Calculated properties

[PBEsol] CoCuAu8 [Cmmm] (remark: not the ground state): spin polarization near the Fermi level = -62.48 %, polycrystalline shear modulus in the Voigt-Reuss-Hill approximation = 32.55 GPa, Hill-averaged Young's modulus = 91.93 GPa, largest single-site spin moment (m_max) = 1.569 μ_B, Hill-averaged Poisson ratio = 0.412, longitudinal acoustic velocity (polycrystalline average) = 3.498 km/s
[PBEsol] Co4NiCu2(11-20) [R3m], 4.9 Å film (remark: doubtful): spin polarization near the Fermi level = -65.42 %
[r2SCAN] SnMoO4 [I41md], Ta-on-Mo substitution (Ta_Mo), 1 in 4 (remark: not the ground state): spin polarization near the Fermi level = 87.61 %, net magnetic moment of the simulation cell (spin only) = 6.995 μ_B, largest single-site spin moment (m_max) = 1.668 μ_B
[vdW-DF2] Ca2LuRuO6 [P4/mmm] (remark: doubtful): spin polarization near the Fermi level = 47.31 %
[r2SCAN] La3Cu2BiO8 [P4mm]: spin polarization near the Fermi level = -1.04 %, largest single-site spin moment (m_max) = 0.037 μ_B
[PBEsol] CoPd(11-20) [P-6m2], 4.0 Å film (remark: doubtful): spin polarization near the Fermi level = -73.22 %
[TASK] V2SSe3 [Pmn21]: spin polarization near the Fermi level = 81.39 %, largest single-site spin moment (m_max) = 1.505 μ_B